Simulation summary

crystal  space group  functional  result
Ca2HfTiO6  P21/c  r2SCAN  mean Ca on-site force constant 120 N/m; mean Hf on-site force constant 382 N/m; mean Ti on-site force constant 318 N/m; mean O on-site force constant 187 N/m
Ca5Si2N6  C2/m  r2SCAN  mean Ca on-site force constant 132 N/m; mean Si on-site force constant 514 N/m; mean N on-site force constant 239 N/m
NiCo3O8  R-3m  r²SCAN+U+rVV10  mean Ni on-site force constant 604 N/m; mean Co on-site force constant 538 N/m; mean O on-site force constant 267 N/m
ZnAl4S7  Pmn21  r²SCAN+rVV10  mean Zn on-site force constant 133 N/m; mean Al on-site force constant 212 N/m; mean S on-site force constant 164 N/m
CaMgSe2  R-3m  r2SCAN  mean Ca on-site force constant 83 N/m; mean Mg on-site force constant 54 N/m; mean Se on-site force constant 89 N/m
Ba2GeSe4  P21/m  r²SCAN+rVV10  mean Ba on-site force constant 57 N/m; mean Ge on-site force constant 227 N/m; mean Se on-site force constant 96 N/m
Ba3Zr2VO9  C2/m  r²SCAN+U  mean Ba on-site force constant 109 N/m; mean Zr on-site force constant 342 N/m; mean V on-site force constant 300 N/m; mean O on-site force constant 157 N/m
AsPO5  P212121  r2SCAN  mean As on-site force constant 591 N/m; mean P on-site force constant 971 N/m; mean O on-site force constant 364 N/m
SrCoO3  Pna21  r²SCAN+U  mean Sr on-site force constant 90 N/m; mean Co on-site force constant 551 N/m; mean O on-site force constant 199 N/m
Pt  Fm-3m  r2SCAN  mean Pt on-site force constant 176 N/m
InGaSeS  P-3m1  r²SCAN+rVV10  mean In on-site force constant 154 N/m; mean Ga on-site force constant 140 N/m; mean Se on-site force constant 123 N/m; mean S on-site force constant 133 N/m
Sr(OH)I  Pnma  r2SCAN  mean Sr on-site force constant 95 N/m; mean O on-site force constant 342 N/m; mean H on-site force constant 277 N/m; mean I on-site force constant 33 N/m
VAsO4  P21/c  r2SCAN  mean V on-site force constant 286 N/m; mean As on-site force constant 726 N/m; mean O on-site force constant 268 N/m
Ca4As2S  I-42d  r2SCAN  mean Ca on-site force constant 76 N/m; mean As on-site force constant 99 N/m; mean S on-site force constant 63 N/m
MnCoGe  Pnma  r2SCAN  mean Mn on-site force constant 104 N/m; mean Co on-site force constant 185 N/m; mean Ge on-site force constant 213 N/m
Ca2Rh  Fm-3m  r2SCAN  mean Ca on-site force constant 54 N/m; mean Rh on-site force constant 53 N/m
KAg2IrCl6  R-3  r²SCAN+rVV10  mean K on-site force constant 32 N/m; mean Ag on-site force constant 41 N/m; mean Ir on-site force constant 377 N/m; mean Cl on-site force constant 93 N/m
Ga2TeSeS  Cc  r²SCAN+rVV10  mean Ga on-site force constant 156 N/m; mean Te on-site force constant 128 N/m; mean Se on-site force constant 127 N/m; mean S on-site force constant 138 N/m
Mg4MnTe5  I-4  r²SCAN+rVV10  mean Mg on-site force constant 80 N/m; mean Mn on-site force constant 89 N/m; mean Te on-site force constant 95 N/m
CuMnGaSe3  Cm  r2SCAN  mean Cu on-site force constant 63 N/m; mean Mn on-site force constant 102 N/m; mean Ga on-site force constant 144 N/m; mean Se on-site force constant 134 N/m
MnSc2S4  C2/m  r2SCAN  mean Mn on-site force constant 68 N/m; mean Sc on-site force constant 142 N/m; mean S on-site force constant 116 N/m
ZnInMoO4  Imma  r²SCAN+U  mean Zn on-site force constant 136 N/m; mean In on-site force constant 290 N/m; mean Mo on-site force constant 364 N/m; mean O on-site force constant 195 N/m
La2Cr3O12  Fddd  r2SCAN  mean La on-site force constant 175 N/m; mean Cr on-site force constant 1005 N/m; mean O on-site force constant 260 N/m
KCaF3  Pnma  r2SCAN  mean K on-site force constant 40 N/m; mean Ca on-site force constant 177 N/m; mean F on-site force constant 73 N/m
LaCo2B2  I4/mmm  r2SCAN  mean La on-site force constant 95 N/m; mean Co on-site force constant 278 N/m; mean B on-site force constant 186 N/m
ice XI (water)  -  r²SCAN+rVV10  mean H on-site force constant 245 N/m; mean O on-site force constant 530 N/m
Sr2Pd3O8  C2/m  r2SCAN  mean Sr on-site force constant 133 N/m; mean Pd on-site force constant 564 N/m; mean O on-site force constant 209 N/m
C4H6O6Zn  P21/c  r²SCAN+rVV10  mean Zn on-site force constant 158 N/m; mean H on-site force constant 224 N/m; mean C on-site force constant 839 N/m; mean O on-site force constant 454 N/m
Ca2Cu2HfS5  C2/m  r2SCAN  mean Ca on-site force constant 63 N/m; mean Cu on-site force constant 71 N/m; mean Hf on-site force constant 148 N/m; mean S on-site force constant 123 N/m
CuInHfS4  Imma  r2SCAN  mean Cu on-site force constant 55 N/m; mean In on-site force constant 123 N/m; mean Hf on-site force constant 154 N/m; mean S on-site force constant 131 N/m
ZnIn2SnP4  I-42m  r2SCAN  mean Zn on-site force constant 99 N/m; mean In on-site force constant 147 N/m; mean Sn on-site force constant 182 N/m; mean P on-site force constant 168 N/m
Zr5NiSb3  P63/mcm  r2SCAN  mean Zr on-site force constant 144 N/m; mean Ni on-site force constant 77 N/m; mean Sb on-site force constant 150 N/m